Calculated properties

* MoNb₂O₈ in P1, triclinic: hybrid DFT (HSE06) calculated energy band gap 3.26 eV